Formula; Space group; Method; Remark; Result
Sc2GeN; P63/mmc; r²SCAN; -; cell volume (Z = 2) 123.0 Å³
orthorhombic WVO₄; Cmmm; SevenNet-0 (machine-learned potential); doubtful: it relaxed to a cell whose proportions differ from the given one's by over 8%; "cell volume 137.8 Å³; number of atoms in the cell 12"
rhombohedral HgSiF₆; R3̄; DFT-LDA; -; "cell volume (hexagonal axes) 275.2 Å³; number of formula units Z 3"
wurtzite-derived Zn₃MoN₄; -; WC; -; cell volume (Z = 2) 194.1 Å³
HfTa3Nb2Au2; I4mm; MS1; -; cell volume (16 atoms) 284.7 Å³
ReO3-type ScF₃; -; r²SCAN; -; "cell volume 66.01 Å³; number of formula units Z 1"
hexagonal Ni₆AlSn₂; P6̄2m; MACE-MPA-0 (machine-learned potential); -; cell volume (Z = 1) 121.3 Å³
tetragonal Sn₂GeSiN₄; I4̄; GGA-PBEsol; -; "cell volume 217.9 Å³; number of formula units Z 2"